potassium lanthanum palladium oxide KLaPdO₃ [C2/m] / r²SCAN with spin–orbit coupling (remark: The undoped crystal's own electrons and holes change the coefficient by 10 μV/K or more up to 10¹⁹ per cm³ at 600 K and up to 10²⁰ at 900 K, and the second set's often at heavier doping and lower temperature too. Those values, of which some even have their sign reversed, hang on the gap, and on giving electrons and holes the same relaxation time. r2SCAN usually makes a gap too narrow. HSE06 gives these bands a gap of 2.19 eV) / undoped Seebeck coefficient with scattering by density of states (600 K): -614 μV/K / undoped Seebeck coefficient with scattering by density of states (900 K): -434 μV/K
strontium zinc phosphide SrZn₂P₂ [P3̄m1] / HSE06 with spin–orbit coupling / undoped Seebeck coefficient with scattering by density of states (900 K): 210 μV/K